Q: What does r2SCAN give for Cs2RbOs3O12 (space group R-3m, no. 166)?
A: The shortest Os–O distance is 1.76 Å, the shortest Rb–O distance is 2.92 Å and the shortest Cs–O distance is 3.07 Å.

Q: What does HISS give for La2TiNbGe2 (space group P-4m2) (on the lattice of Y2TiNbGe2)?
A: The theoretical E_gap is 0.00 eV.

Task: estimate the r²SCAN+D3(BJ) result for TaMo3Se7Cl (space group Amm2, no. 38) (pair in the close arrangement).
Answer: minimum distance between the two chlorine atoms 3.106 Å

Q: What does r²SCAN+rVV10 with HSE06 band edges give for the cubic MnO (100)/orthorhombic Sc2S3 (001) heterojunction?
A: The hole barrier from MnO into Sc2S3 is -0.157 eV and the electron barrier from Sc2S3 into MnO is 0.920 eV.

Q: What does SevenNet-0 (machine-learned potential) give for Ba5As2OSe (space group P4/mmm)?
A: The bulk modulus is 27 GPa.

Task: estimate the r²SCAN+rVV10 with HSE06 band edges result for V_{In} in InSbS3 (space group Pnma, no. 62) (under the most favorable growth conditions for the defect) (remark: further charges may be stable).
Answer: midgap formation energy 1.50 eV

Task: estimate the r²SCAN+rVV10 result for TlInBr4 (space group P2/c, no. 13).
Answer: formation enthalpy -0.98 eV per atom

Task: estimate the r²SCAN+rVV10 result for CmBr3·6H2O (space group P2/c).
Answer: absolute difference between majority- and minority-spin VBM energies 0.15 eV and conduction band edge splitting ΔEc between spin channels 0.50 eV

Task: estimate the r2SCAN result for Zn3ScAlO6 (space group R3m) (remark: signs depend on the cell's orientation).
Answer: piezoelectric modulus e15 -0.14 C/m², piezoelectric modulus e22 0.11 C/m², piezoelectric modulus e31 -0.13 C/m² and piezoelectric modulus e33 0.29 C/m²

Task: estimate the LDA result for Na_{Ni} in L12 Ni3Fe (1-in-24 replacement) (remark: doubtful: it includes the strain energy of another functional's geometry).
Answer: substitutional energy 2.83 eV

Q: What does r²SCAN with HSE06 band edges give for Zn_{i} in LiNbO3-type ZnTiO3 (remark: further charges may be stable)?
A: The ZPL for capture of a valence-band hole (initial charge state +1) is 3.76 eV, the relaxation energy for hole capture in charge state +1 is 0.68 eV, the mean energy of the phonons coupled to hole capture by a centre of charge +1 is 82 meV, the Huang–Rhys factor (lower bound) for hole capture in the +1 charge state is 8.3, the classical barrier ΔEb for non-radiative hole capture in the +1 charge state is 3.46 eV and the luminescence peak if a centre of charge +1 captures a hole radiatively is 3.08 eV.

Task: estimate the r²SCAN+rVV10 shifted to the HSE06 gap result for FrNa2SbS4 (space group I-42m, no. 121).
Answer: direct optical absorption onset E_onset at 1 μm⁻¹ 3.57 eV, theoretical energy difference ΔE (absorption onset minus band gap) 0.11 eV, direct optical absorption onset E_onset at 10 μm⁻¹ 3.82 eV, absorption coefficient at 589 nm from direct transitions 0.00 per μm and ideal solar conversion efficiency of a 0.5 micron thick PV cell without phonon-assisted absorption 1.0 %

Task: estimate the r²SCAN+rVV10 result for Pm-3m ScPt(111) on Fd-3m YPt2(111).
Answer: work per unit area to separate the interface into two free surfaces 2.88 J/m2, shortest distance across the interface 2.55 Å and work function difference (ScPt minus YPt2) 0.554 eV

Task: estimate the r2SCAN result for a rocksalt LaN(311) slab (space group Fm-3m, no. 225) (top layer a half layer of La, then N, from the bulk band edges).
Answer: VBM depth below vacuum 2.04 eV

Q: What does r²SCAN+U give for Mg6CrO8 (space group Fm-3m, no. 225)?
A: The absolute difference between majority- and minority-spin VBM energies is 0.77 eV and the conduction band edge splitting ΔEc between spin channels is 1.49 eV.

Task: estimate the r²SCAN+rVV10 result for Ga(010) on HfSiO4(101) (zircon structure) (remark: this method failed a lab check: a work of adhesion's change between two substrates).
Answer: reversible work per unit area to separate the interface into two free surfaces 1.19 J/m2, adhesion work (no more than twice the surface energy of the metal) 1.19 J/m2 and contact angle (CA) 96 °